DFT results

compound  symmetry  theory  remark  result
fcc Mo  -  EAM (force field)  -  conventional cell volume (4 atoms) 69.90 Å³; volume per atom 17.47 Å³
Pb4SnSe2Te3  Imm2, orthorhombic  DFT (r2SCAN)  -  conventional cell volume 646.0 Å³; number of formula units Z 2; volume per atom 32.30 Å³
SiTe2  R3  r²SCAN+rVV10  -  conventional cell volume (hexagonal axes) 989.0 Å³; number of formula units Z 9
Nb2Cu  P4/mmm, tetragonal  PET-OMat-S (machine-learned potential)  -  conventional cell volume (3 atoms) 54.83 Å³
Ca2YAgSe4  P2/m, monoclinic  DFT (LDA)  -  conventional cell volume (8 atoms) 187.2 Å³
SnSiO4  I41/a, tetragonal  rigid-ion Morse (force field)  -  conventional cell volume 243.5 Å³; number of formula units Z 4; volume per atom 10.15 Å³
CdZnS2  P3m1, trigonal  DFT-PBEsol  -  conventional cell volume 87.56 Å³; number of atoms in the cell 4
YSc3Sb3Te  Amm2  PET-OMat-S (machine-learned potential)  -  conventional cell volume 426.2 Å³; number of atoms in the cell 16
Cd2Pb3S2Te3  R3m, rhombohedral  DFT (r2SCAN)  -  conventional cell volume (hexagonal axes, 30 atoms) 1102 Å³
Be7SiB2C2  P-4m2, tetragonal  r²SCAN+rVV10  -  conventional cell volume (12 atoms) 91.68 Å³
Ca2Zn11CuGe4  I4/mmm, tetragonal  DFT (r2SCAN)  -  conventional cell volume (Z = 2) 599.4 Å³; volume per atom 16.65 Å³
skutterudite CeRu4Sb12  -  optB86b-vdW  -  conventional cell volume (Z = 2) 810.2 Å³
AlB2-type MgB2  -  PET-OMAD-S (machine-learned potential)  -  conventional cell volume (Z = 1) 28.46 Å³
melilite-type Sr2CdGe2OS6  -  SevenNet-0 (machine-learned potential)  -  conventional cell volume (Z = 2) 599.0 Å³
Ta2CoAl3  R-3m, rhombohedral  EAM (force field)  doubtful: it relaxed to a cell whose proportions differ from the given one's by over 8%  conventional cell volume (hexagonal axes) 287.6 Å³; number of formula units Z 3
K4Li2AlGaP4  I222, orthorhombic  hybrid DFT (HSE06)  -  conventional cell volume 555.0 Å³; number of atoms in the cell 24
Zr3Te2Se  R32, rhombohedral  DFT (LDA)  -  conventional cell volume (hexagonal axes, Z = 3) 390.8 Å³; volume per atom 21.71 Å³
NpNi2Si2  I4/mmm, tetragonal  DFT (r2SCAN)  -  conventional cell volume (Z = 2) 149.3 Å³; volume per atom 14.93 Å³
V2TaMoC4  C2/m, monoclinic  DFT (r2SCAN)  -  conventional cell volume (Z = 2) 158.0 Å³; volume per atom 9.875 Å³
cubic perovskite CsPbBr3  -  DFT-PBEsol  -  conventional cell volume 201.9 Å³; number of atoms in the cell 5
Cu2TaNbO6  R3, rhombohedral  PBE+U  -  conventional cell volume (hexagonal axes) 342.9 Å³; number of formula units Z 3
Gd3Si7  Cmmm, orthorhombic  MACE-MPA-0 (machine-learned potential)  -  conventional cell volume (Z = 2) 383.4 Å³
MnCdTe2  P-3m1, trigonal  DFT-PBE  -  conventional cell volume (4 atoms) 106.4 Å³
MoSbS4  P21/c  r²SCAN+rVV10  -  conventional cell volume 1082 Å³; number of atoms in the cell 48; volume per atom 22.54 Å³